First-principles data

MgSnTe2 [No. 166] by PBEsol → lowest q = 0 optical phonon frequency ν_opt (minus sign if imaginary) 49.08 cm^-1
Cu2SnTe3 [Imm2] by r2SCAN → lowest q = 0 optical phonon frequency ν_opt (minus sign if imaginary) 47.75 cm^-1, average κ_L at 300 K 7.607 W/m·K, lattice thermal conductivity (κ_xx + κ_yy + κ_zz)/3 at 300 K with one isotope per element 7.759 W/m·K; vs experiment: Cu2SnTe3 (phase not stated): thermal conductivity = 14.4 W/(m K) (sample with excess Te)
TaHf2Mo3Al2 [No. 5] by PBEsol → lowest q = 0 optical phonon frequency ν_opt (minus sign if imaginary) 28.32 cm^-1
Y4InZn [No. 123] by WC → lowest q = 0 optical phonon frequency ν_opt (minus sign if imaginary) 70.27 cm^-1
hexagonal MnCoGe [P63/mmc], +3% uniaxial strain along [11-20] by HSE03 → lowest q = 0 optical phonon frequency ν_opt (minus sign if imaginary) 53.71 cm^-1
Ca4AsP11 [No. 1], biaxially strained by +1% in the (100) plane by PBEsol → lowest q = 0 optical phonon frequency ν_opt (minus sign if imaginary) 50.38 cm^-1
SiS2 [P3221], at 1.5 GPa by HISS → lowest q = 0 optical phonon frequency ν_opt (minus sign if imaginary) 69.75 cm^-1
ScCdNi4 [No. 216], +2% axial strain in the [001] direction by r2SCAN → lowest q = 0 optical phonon frequency ν_opt (minus sign if imaginary) 128.2 cm^-1
ScPt6Ag [No. 123] by PBEsol → lowest q = 0 optical phonon frequency ν_opt (minus sign if imaginary) 80.54 cm^-1
Cs4Mg2Zn2As3P [Fmm2] by PET-MAD-S 1.6 (machine-learned potential) → lowest q = 0 optical phonon frequency ν_opt (minus sign if imaginary) 57.70 cm^-1
MgY2Ni2 [No. 71], under 1.5 GPa pressure by r2SCAN → lowest q = 0 optical phonon frequency ν_opt (minus sign if imaginary) 126.5 cm^-1
CoNi4 [No. 139] by PBEsol → lowest q = 0 optical phonon frequency ν_opt (minus sign if imaginary) 134.8 cm^-1
MgScGa [P63/mmc] by PBEsol → lowest q = 0 optical phonon frequency ν_opt (minus sign if imaginary) 97.94 cm^-1
HfScAu8Zn2 [No. 2], under 1.5 GPa pressure by PBEsol → lowest q = 0 optical phonon frequency ν_opt (minus sign if imaginary) 42.76 cm^-1
Ga3PAsSb [Cm], on the lattice of In3PAsSb by SevenNet-0 (machine-learned potential) → lowest q = 0 optical phonon frequency ν_opt (minus sign if imaginary) 46.82 cm^-1
CsCl2 [No. 139] by r2SCAN → lowest q = 0 optical phonon frequency ν_opt (minus sign if imaginary) 21.40 cm^-1, mean clamped-ion dielectric constant 2.966, directionally averaged long-wavelength refractive index 1.722, linear birefringence (e-ray index minus o-ray index) 0.633
HgZn4Te5 [No. 119], [100]–[001] shear strain: +3.6% by Stillinger-Weber (force field) → lowest q = 0 optical phonon frequency ν_opt (minus sign if imaginary) 37.43 cm^-1
Ga3Al2N4P [Cm], +1% biaxial strain in the (010) plane by PBEsol → lowest q = 0 optical phonon frequency ν_opt (minus sign if imaginary) 102.7 cm^-1
Sr4N2ClI [No. 166] by r2SCAN → lowest q = 0 optical phonon frequency ν_opt (minus sign if imaginary) 44.42 cm^-1, average κ_L at 300 K 2.971 W/m·K, lattice contribution to the thermal conductivity normal to the c axis at 300 K 3.777 W/m·K, c-axis phonon thermal conductivity κ_ph at T = 300 K 1.359 W/m·K, lattice thermal conductivity (κ_xx + κ_yy + κ_zz)/3 at 300 K with one isotope per element 2.991 W/m·K
Na3Ag3Sb2 [No. 166], +2% axial strain in the [0001] direction by r2SCAN → lowest q = 0 optical phonon frequency ν_opt (minus sign if imaginary) 41.27 cm^-1
Cu3Sn [No. 194], biaxially strained by +1.5% in the (11-20) plane by PET-MAD-S 1.6 (machine-learned potential) → lowest q = 0 optical phonon frequency ν_opt (minus sign if imaginary) 69.47 cm^-1
Ni5Cd [P4/mmm] by PET-OMat-S (machine-learned potential) → lowest q = 0 optical phonon frequency ν_opt (minus sign if imaginary) 90.80 cm^-1
LiBaSb [P63/mmc] by PBEsol → lowest q = 0 optical phonon frequency ν_opt (minus sign if imaginary) 65.37 cm^-1
SrAg2Al2 [No. 129] by HSE06 → lowest q = 0 optical phonon frequency ν_opt (minus sign if imaginary) 57.61 cm^-1